Q: What does r²SCAN give for YGe on 4H-SiC(000-1)?
A: The specific interfacial energy is 1.64 J m⁻².

Task: estimate the r²SCAN result for monoclinic LiNd6O4(BO3)3F2 in #15.
Answer: 5d orbital population per Nd atom (occupied states) 1.2, mean energy of the filled neodymium 5d states measured from the valence band edge -2.31 eV, 2p orbital population per B atom (occupied states) 1.0, mean energy of the filled boron 2p states measured from the valence band edge -4.01 eV, 2p orbital population per O atom (occupied states) 4.9 and mean energy of the filled oxygen 2p states measured from the valence band edge -1.84 eV

Task: estimate the r2SCAN with HSE06 band edges result for S_{Cl} in antiperovskite Na3OCl (in the growth that favours it most) (remark: further charges may be stable).
Answer: defect formation energy with EF halfway between the VBM and CBM 0.54 eV

Q: What does r²SCAN give for monoclinic Y3Pt4Ga7 in #12?
A: The N(EF) is 0.43 per eV per atom.